Simulation summary

* copper phosphide Cu5P (C2/m, No. 12): r2SCAN meta-GGA abs. cross section per particle volume (small sphere in water, 400–700 nm) 17 μm²/μm³, abs. cross section per particle volume (small sphere in water, 700–1350 nm) 4.0 μm²/μm³
* Rb4MnSbCl12 (P4/mmm, No. 123): r2SCAN+U+rVV10 conduction-band effective mass 1.30 m₀
* Ba4LaTiNb3O15 (P3m1): r2SCAN shifted to the HSE06 gap refractive index for 589 nm light polarised normal to the c axis 2.26, refractive index at 589 nm for light polarized along c 2.16
* strontium magnesium zinc phosphide Sr2Mg3ZnP4 (P3m1, No. 156), (11-20) surface plane: r2SCAN meta-GGA surface energy 0.9 J/m²
* scotlandite (PbSO3), electron transport: HSE06 + spin-orbit coupling peak τ-scaled power factor σS²/τ at room temperature 11 ×10¹⁰ W/(m K² s), peak τ-scaled power factor σS²/τ at 600 K 27 ×10¹⁰ W/(m K² s), peak τ-scaled power factor σS²/τ at 900 K 37 ×10¹⁰ W/(m K² s)
* barium europium aluminum oxide BaEuAl4O8 (P-31m, No. 162): r2SCAN meta-GGA magnetic moment at the Eu site 6.78 Bohr magnetons
* strontium calcium mercury oxide Sr24Ca7HgO32 (R3m, No. 160), without spin polarization: PBE0 E_form -2.7 eV per atom
* HfTa3In8 (I4/mmm): r2SCAN+SOC theoretical VBM–CBM gap 0.0 eV
* Li2SrSiO4 (P3121, No. 152): HSE06 hybrid DFT theoretical VBM–CBM gap 6.5 eV
* MnIr3 intermetallic (I4/mmm, No. 139): r2SCAN + spin-orbit coupling orbital magnetic moment of manganese with spins along the a axis 0.069 Bohr magnetons
* Bi2SbTe (R-3m, No. 166), (10-14) surface plane: r2SCAN+rVV10 work function Φ 4.3 eV
* thallium osmium oxide TlOsO3 (P63/mmc, No. 194): r2SCAN meta-GGA atomic volume 14 Å³ per atom
* MnP-type MoAs: r2SCAN meta-GGA Mo a-axis RMS displacement at 298 K 0.060 Å, RMS atomic displacement (Mo, b axis, 298 K) 0.069 Å, 298 K rms displacement ⟨u_c²⟩^(1/2) of molybdenum atoms 0.059 Å, As a-axis RMS displacement at 298 K 0.066 Å, RMS atomic displacement (As, b axis, 298 K) 0.063 Å, 298 K rms displacement ⟨u_c²⟩^(1/2) of arsenic atoms 0.065 Å
* niobium nickel silicide NbNiSi (I4/mmm, No. 139): DFT (PBEsol) (remark: without LO-TO splitting) highest optical phonon frequency at Γ 409 cm^-1
* Ba(BF4)3 (P63/m), (10-10) surface, ending in F (out of 3 F) over F and, on the other side, ending in 2 F (out of 3 F) over B, 2 F, 2 F, B, 3 F and F: r2SCAN meta-GGA (remark: The work function lies outside the usual range, so it may be wrong) mean surface energy γ 0.11 J/m², mean tensile surface stress averaged over in-plane directions 0.1 N/m
* silver titanium oxide Ag2Ti4O9 (C2/m, No. 12): r2SCAN meta-GGA electron polaron coupling constant α 5.27, mean polar LO phonon energy 73 meV
* palladium iridium selenide Pd2IrSe2 (Ibam, No. 72): r2SCAN meta-GGA shortest Ir–Se bond length 2.46 Å, shortest Pd–Se bond length 2.46 Å
* epsilon-TiO, (10-10) surface plane, terminated by a half layer of TiO, with Ti beneath: r2SCAN meta-GGA surface energy 2.3 J/m²
* ordered HfSi0.5Ge0.5 (Amm2, No. 38), in the Ti2SiGe lattice: PBEsol+SOC (remark: doubtful) average vF 5.144 10⁵ m/s
* zinc manganese palladium oxide Zn2MnPd2O8 (C2/m, No. 12), T/K = 600: r2SCAN meta-GGA median mean free path of heat carriers 38 nm, v_median of heat-carrying phonons 3.6 km s⁻¹, median τ of heat-carrying phonons 8.6 ps
* sodium silver chloride Na2AgCl (Cmcm, No. 63): DFT (PBEsol) atomic volume 24 Å³ per atom
* yttrium fluoride YF3 (P63/m, No. 176), point defect H_{i}: HSE06 hybrid DFT donor level (0/+1) above Ev 6.84 eV, donor level (0/+1) below Ec 3.60 eV, acceptor level (-1/0) above Ev 7.28 eV, acceptor level (-1/0) below Ec 3.15 eV
* Sc6As3Se2S (C2/m, No. 12): r2SCAN meta-GGA resistivity–mean free path product along the worst axis 18.6 ×10⁻¹⁶ Ω m²
* Mg4Rh3Cu intermetallic (I4/mmm, No. 139): r2SCAN meta-GGA rigidity modulus 58.8 GPa, Young's modulus of elasticity 151 GPa, Poisson ratio (ν) 0.28, density 6.60 g/cm3, bulk modulus (K) 114 GPa, A^U 0.56
* a-Zr14.8Hf10Ta7.4O67.9: r2SCAN+rVV10 (remark: a learned potential made the glass; this method failed its lab check; its conductivities tend to be low) thermal conductivity at 600 K from Allen-Feldman theory 1.05 W/m-K
* NH4BAsO4F (Cc, No. 9): r2SCAN+rVV10 average volume of nitrogen atoms by Bader partitioning 14.1 Å^3, average volume of hydrogen atoms by Bader partitioning 2.6 Å^3, average volume of boron atoms by Bader partitioning 1.1 Å^3, average volume of arsenic atoms by Bader partitioning 7.7 Å^3, average volume of oxygen atoms by Bader partitioning 15.3 Å^3, average volume of fluorine atoms by Bader partitioning 15.0 Å^3
* molybdenum niobium tin sulfide Mo2NbSnS8 (Amm2, No. 38), -0.8% uniaxial deformation along [001]: r2SCAN+D3(BJ) DOS within ~0.4 eV of EF 0.369 states/eV per atom, energy relative to the unstrained structure 0.382 meV atom⁻¹, applied uniaxial stress (σ > 0 for tension) -0.911 GPa
* tetragonal Ca2ZnN2(001) on top of cubic YN(100): r2SCAN+rVV10 interfacial work of separation 2.20 J/m², minimum atom–atom distance between film and substrate 2.39 Å, interface dipole -1.87 eV
* palladium platinum fluoride PdPtF6 (R-3, No. 148): r2SCAN meta-GGA Curie temp. 51 K, T_MFA 60 K, Curie-Weiss temperature θCW 60 K, magnon bandwidth 25 meV, stiffness constant D in the magnon dispersion E = Dq² 111 meV Å², exchange stiffness constant Aex 0.85 pJ/m [measured: Curie temperature 25 K, Curie-Weiss temperature 22 K (LiSbF6 type)]
* strontium aluminum carbide SrAlC2 (R-3m, No. 166): r2SCAN meta-GGA atomic volume 16 Å³ per atom
* MgCo2Al3 intermetallic (P4/mmm, No. 123): r2SCAN meta-GGA imaginary part of the interband dielectric function at 0.5 eV 47, imaginary part of the interband dielectric function at 0.75 eV 26, imaginary part of the interband dielectric function at 1 eV 20, imaginary part of the interband dielectric function at 1.25 eV 25, imaginary part of the interband dielectric function at 1.5 eV 24, imaginary part of the interband dielectric function at 2 eV 22
* copper gold germanide CuAu4Ge (C2/m, No. 12): r2SCAN meta-GGA density of states at the Fermi energy including spin-orbit interaction 0.30 per eV per atom